Calculated properties

When orthorhombic Li5GeAs3 (space group No. 44) is calculated with DFT-r2SCAN, the conventional cell volume is 326.9 Å³ and the number of formula units Z is 2. We ran PET-OMat-S (machine-learned potential) on cubic ScCo2Hf (space group No. 225) and found that its conventional cell volume (16 atoms) is 248.0 Å³. We ran DFT-r2SCAN on wurtzite-derived MgGeN2 and found that its unit cell volume (Z = 4) is 188.2 Å³. When ZrGeO4 (space group I41/amd) is calculated with PET-OMat-S+D3(BJ) (machine-learned potential), the unit cell volume (Z = 4) is 285.5 Å³ and the volume per atom is 11.90 Å³. We ran DFT-PBEsol on monoclinic HfAg2In (space group No. 10) and found that its volume of the unit cell is 76.95 Å³ and its number of formula units Z is 1. We ran DFT-r2SCAN on CaCO3 (space group P321) and found that its cell volume V is 184.9 Å³ and its number of formula units Z is 3. When tetragonal CoSi2 (space group No. 140) is calculated with DFT-HSE06, the cell volume V (Z = 4) is 140.1 Å³. We ran HSE03 on trigonal Sn2SiGe3 (space group No. 156) and found that its unit cell volume (6 atoms) is 158.3 Å³ and its volume per atom is 26.39 Å³. We ran PET-OMAD-S (machine-learned potential) on tetragonal Ag2GaBS4 (space group No. 82) and found that its unit-cell volume is 292.1 Å³ and its number of atoms in the cell is 16. We ran DFT-PBEsol on monoclinic La2Pd2AlGa3Ge2 (space group No. 5) (remark: doubtful: it relaxed to a cell whose proportions differ from the given one's by over 8%) and found that its unit cell volume is 384.7 Å³ and its number of formula units Z is 2. We ran DFT-r2SCAN on trigonal Nb3Al2Mo4 (space group No. 164) and found that its cell volume V (Z = 1) is 147.3 Å³. When MnRh (space group Pm-3m) is calculated with DFT-r2SCAN, the unit-cell volume is 27.69 Å³, the number of formula units Z is 1 and the volume per atom is 13.85 Å³.